glassy Si0.55Ca0.36Mg0.09Ox by r2SCAN+rVV10 (remark: a learned potential made the glass) -> vibrational entropy at 300 K 2.00 k_B per atom, phonon zero-point energy 88.2 meV per atom
AlGaHf in Cmmm by r²SCAN -> distance to the convex hull 51 meV per atom, cohesive energy 4.73 eV per atom, electronic DOS g(EF) 0.27 per eV per atom, γ_bare 1.92 mJ/(mol K²), ρ_calc 8.85 g cm⁻³, DFT+SOC formation energy -0.464 eV per atom
Sr3Ru4O12 in I4/mmm by r²SCAN -> distance to the convex hull 57 meV per atom, cohesive energy 5.21 eV per atom, electronic DOS g(EF) 0.15 per eV per atom, γ_bare 6.6 mJ/(mol K²), ρ_calc 6.07 g cm⁻³
B8Zr in Cm by PET-MAD, harmonic, at constant volume, on a structure that the potential relaxed and DFT didn't -> MLIP harmonic CV(298 K) 119.7 J/(mol K)
Ti2WZr in P4/mmm by PBEsol+DMFT -> γel 18.400 mJ/(mol K²)
SSi3Zr5 in P6_3/mcm by r²SCAN -> distance to the convex hull 32 meV per atom, cohesive energy 6.16 eV per atom, electronic DOS g(EF) 0.34 per eV per atom, γ_bare 7.20 mJ/(mol K²), ρ_calc 5.78 g cm⁻³
rock-salt HfN by PBEsol + spin-orbit coupling -> superconducting energy gap 1.1 meV, relative spread of SC gap values 42 %, London magnetic penetration depth 28 nm, SC coherence length (ξ) 120 nm, phonon-enhanced Sommerfeld coefficient 2.4 mJ/(K² mol of formula units), D(EF) including both spins 0.30 per eV per atom; vs experimental value: Sommerfeld coefficient = 2.72 mJ/(mol K²) (nearly stoichiometric composition)
O-form O5P2 by r²SCAN -> vibrational contribution to the entropy at 50 K 8.4 J/(mol K), vibrational contribution to the entropy at 100 K 28.0 J/(mol K), vibrational contribution to the entropy at 200 K 68.6 J/(mol K), vibrational contribution to the entropy at 298 K 105.0 J/(mol K), vibrational contribution to the entropy at 600 K 192.5 J/(mol K), vibrational contribution to the entropy at 1000 K 270.9 J/(mol K); vs experimental value: P4O10 (hexagonal, R3c): standard entropy = 228.86 J/(mol K) (298.15 K)